Simulation summary

Compound; Space group; Case; Method; Remark; Number of unpaired electrons (q = 0); Number of unpaired electrons (q = -1); Number of unpaired electrons (q = -2)
delafossite AgAlO2; R-3m; interstitial O; r2SCAN with HSE06 band edges; further charges may be stable; 0.00; 1; 0.00